We ran LDA+U on Ca<sub>2</sub>ZnPAs (#36) and found that its hole mass (harmonic mean over directions) is 0.352 m_e.
We ran MACE-MPA-0 (machine-learned potential) on Ti<sub>2</sub>GeO (#160) (remark: doubtful: it relaxed to a cell whose proportions differ from the given one's by over 8%) and found that its formation energy is -1.44 eV per atom.
We ran r2SCAN shifted to the HSE06 gap on SrNb4O11 (P6322) and found that its refractive index at long wavelengths is 2.24, its electronic permittivity is 5.02, its refractive index at 589 nm is 2.32, its birefringence at long wavelengths is 0.078, its birefringence at 589 nm is 0.088 and its Abbe number is 20.
When C7H5LaO7S (P-1) is calculated with r2SCAN+rVV10, the field gradient Vzz (La) is -7.43 ×10²¹ V/m², the field gradient's asymmetry (La) is 0.62, the quadrupole coupling size (La) is 37.0 MHz, the highest NQR line (La) is 7.61 MHz, the field gradient Vzz (S) is -3.87 ×10²¹ V/m² and the field gradient's asymmetry (S) is 0.39.
When CrIr4CuGa2 (P4/mmm) is calculated with DFT-r2SCAN, the log moment slope with log volume is 0.98 and the hydrostatic bulk modulus is 255 GPa.
When Y<sub>2</sub>NbMnSi<sub>2</sub> (#115) is calculated with DFT-r2SCAN, the formation energy is -0.64 eV per atom.
We ran r2SCAN+U on RbCuCrF<sub>6</sub> (#5) and found that its electrons per atom (filled shells, F 2p) is 5.7 and its band centre from the valence band top (filled shells, F 2p) is -3.80 eV.
We ran r2SCAN+rVV10 on TiGeTe (#129) and found that its band centre from the Fermi level (filled shells, Te 5s) is -11.55 eV, its electrons per atom (filled shells, Te 5p) is 4.4 and its band centre from the Fermi level (filled shells, Te 5p) is -3.17 eV.
We ran DFT-HSE06 on BaCa<sub>2</sub>F<sub>6</sub> (#12) and found that its calculated least direct gap is 8.33 eV and its calculated band gap with spin-orbit coupling is 8.31 eV.
When CaCu5-type YNi<sub>5</sub> is calculated with r2SCAN with spin–orbit coupling, the spin magnetisation is 0.27 T.
We ran r2SCAN with HSE06 band edges on a TiPt<sub>8</sub>/InAlAs<sub>2</sub> (001) Schottky junction (remark: this method failed its lab check) and found that its electron barrier is 0.70 eV and its hole barrier is 0.66 eV.
When P4/nmm SnO(001) on P31c Si3N4(10-10) is calculated with r2SCAN+rVV10 with HSE06 band edges, the valence offset (film less substrate) is 1.81 eV and the conduction offset (film less substrate) is -4.09 eV.
When Sr2InTcO6 (P21/c) is calculated with DFT-r2SCAN, the magnetic moment is 0.20 μB per atom.
We ran DFT-r2SCAN on SrCa<sub>2</sub>WN<sub>4</sub> (#31) and found that its energy above hull is 18 meV/atom, its cohesive energy is 5.37 eV/atom, its density is 4.83 g/cm³ and its formation energy with spin-orbit coupling is -1.229 eV/atom.
We ran DFT-r2SCAN on AgBi2NbO6 (P21/c) and found that its bulk over shear modulus is 1.86, its longitudinal sound speed is 4.02 km/s, its transverse sound speed is 2.25 km/s, its mean sound speed is 2.50 km/s, its Debye temperature is 304 K and its minimum lattice thermal conductivity is 0.79 W/(m K).
We ran DFT-r2SCAN on Mg<sub>8</sub>Pt<sub>2</sub>Ag (#12) and found that its unscreened plasma energy of free electrons is 5.55 eV, its least unscreened plasma energy over polarisations is 4.78 eV, its lowest plasmon is 10.15 eV, its plasmonic quality −ε1/ε2 at 633 nm is 1.4, its sunlight absorbed by an opaque piece is 21 % and its daylight through a 10 nm film is 27 %.
When K<sub>3</sub>AgF<sub>6</sub> (#14) is calculated with DFT-r2SCAN, the effective density of valence states at 300 K is 1.3e+21 per cm³, the distance to the next valence band of its spin is 0.00 eV and the distance to the valence top of the other spin is 0.98 eV.
When an ultrathin sheet of Pt<sub>3</sub>S<sub>2</sub>Se<sub>4</sub> is calculated with HSEsol, the electron affinity is 4.33 eV.
We ran DFT-HSE06 on YbMnSi2O7 (C2) and found that its calculated least direct gap is 2.92 eV.
When LiBaSbICl<sub>5</sub> (#1) is calculated with DFT-HSE06, the calculated smallest direct gap is 3.820 eV.
We ran r2SCAN+rVV10 on CsAu<sub>3</sub>S<sub>2</sub> (#164) and found that its nearest neighbours (Au–S) is 2.33 Å and its nearest neighbours (Cs–S) is 3.73 Å.
When ScSbS<sub>3</sub> (#11) is calculated with r2SCAN with spin–orbit coupling (remark: The undoped crystal's own electrons and holes change the coefficient by 10 μV/K or more up to 10¹⁸ per cm³ at 900 K, and the second set's often at heavier doping and lower temperature too. Those values hang on the gap, and on giving electrons and holes the same relaxation time. r2SCAN usually makes a gap too narrow. HSE06 gives these bands a gap of 1.31 eV), the undoped Seebeck coefficient (600 K) is 125 μV/K and the undoped Seebeck coefficient (900 K) is 96 μV/K.
We ran DFT-r2SCAN on Ni8SbAs2 (C2/m) and found that its nearest neighbours (Ni–As) is 2.28 Å and its nearest neighbours (Ni–Sb) is 2.45 Å.
When TiSnS<sub>3</sub> (#11) is calculated with DFT-HSE06, the calculated band gap is 0.00 eV.